Calculated properties

LaRh6Si3Sb (P-6m2, #187) by r2SCAN -> energy above hull (E_hull) 76 meV per atom, cohesion energy 5.69 eV atom⁻¹, DOS at the Fermi level 0.43 per eV per atom, bare Sommerfeld coefficient 11.0 mJ/(mol K²), theoretical density 9.20 g/cm^3, SOC-corrected formation energy -0.855 eV atom⁻¹
Y5Mg13Zn5 (Cmcm, #63) by r2SCAN -> energy above hull (E_hull) 0.0 meV per atom, cohesion energy 2.40 eV atom⁻¹, DOS at the Fermi level 0.47 per eV per atom, bare Sommerfeld coefficient 25.3 mJ/(mol K²), theoretical density 3.49 g/cm^3